Computed values

Within r2SCAN+rVV10, cubic KAg3TiS4 in No. 215 is found to have a formation energy from the elements of -0.84 eV/atom.
trigonal In4Ga2N3As3 in No. 156 was studied in PBEsol, where its formation energy from the elements equals 0.08 eV/atom.